formula; symmetry; functional; onset of direct absorption at 1 per μm [eV]; calculated onset above band gap [eV]; onset of direct absorption at 10 per μm [eV]; direct absorption at 589 nm [per μm]; efficiency of an ideal solar cell 0.5 μm thick by direct absorption [%]
Fr2Al2As2O7; Imm2; r²SCAN shifted to the HSE06 gap; 5.02; 0.26; 5.51; 0.00; 0.0
Ca3Br5Cl; Cmmm; r²SCAN+rVV10 shifted to the HSE06 gap; 6.37; 0.55; 6.72; 0.00; 0.0
K3CaCd2F9; P-3m1; r²SCAN shifted to the HSE06 gap; 6.96; 0.76; 7.71; 0.00; 0.0
KSrPS4; Pnma; r²SCAN+rVV10 shifted to the HSE06 gap; 4.16; 0.43; 4.61; 0.00; 0.1
LiYBe2H8; P-3m1; r²SCAN shifted to the HSE06 gap; 4.52; 0.21; 4.67; 0.00; 0.0
Na2SrPuF8; I-4m2; r²SCAN shifted to the HSE06 gap; 5.98; 2.06; 6.29; 0.00; 0.0
HgHI; C2; r²SCAN+rVV10 shifted to the HSE06 gap; 2.81; 0.07; 3.06; 0.00; 6.8
HgMn(SeCN)4; I-4; r²SCAN shifted to the HSE06 gap; 3.50; 0.29; 3.66; 0.00; 1.2
Fr2In4O7; P-31m; r²SCAN shifted to the HSE06 gap; 2.82; 0.06; 3.89; 0.00; 6.6
KPaO2S; P4mm; r²SCAN shifted to the HSE06 gap; 3.94; 0.29; 4.02; 0.00; 0.1
Ba2NiF6; Cmce; r²SCAN+U shifted to the HSE06 gap; 4.85; 0.17; 8.01; 0.00; 0.0
PdSiF6; R-3; r²SCAN shifted to the HSE06 gap; 4.57; 0.21; 4.72; 0.00; 0.0
CaSn(SO4)3; R3c; r²SCAN shifted to the HSE06 gap; 5.39; 0.70; 7.56; 0.00; 0.0
Cs2EuCl4; I4/mmm; r²SCAN+rVV10 shifted to the HSE06 gap; 2.97; 0.05; 3.81; 0.00; 4.7
SrCaYBiO6; P-1; r²SCAN shifted to the HSE06 gap; 4.17; 0.35; 4.34; 0.00; 0.0
CsBiBrF3; C2/m; r²SCAN shifted to the HSE06 gap; 5.16; 0.29; 5.31; 0.00; 0.0
TlInPaBr6; P-31c; r²SCAN+rVV10 shifted to the HSE06 gap; 4.56; 1.25; 5.09; 0.00; 0.2
magnetoplumbite-type SrGa3Cr9O19; -; r²SCAN+U shifted to the HSE06 gap; 3.94; 0.21; 4.86; 0.00; 0.1
Na2AgScF6; R3; r²SCAN shifted to the HSE06 gap; 6.16; 0.93; 6.91; 0.00; 0.0
TlWAsO6; Ima2; r²SCAN shifted to the HSE06 gap; 4.07; 0.39; 4.28; 0.00; 0.0
C16H12K2O6; P21/c; r²SCAN+rVV10 shifted to the HSE06 gap; 4.71; 0.00; 4.72; 0.00; 0.0
PbCo2Cl6; C2/m; r²SCAN+U+rVV10 shifted to the HSE06 gap; 4.00; 0.10; 4.31; 0.00; 0.0
RbLi2F3; I4/mmm; r²SCAN shifted to the HSE06 gap; 9.68; 0.19; 10.30; 0.00; 0.0
RbMgPO4; Pna21; r²SCAN shifted to the HSE06 gap; 7.77; 1.48; 8.30; 0.00; 0.0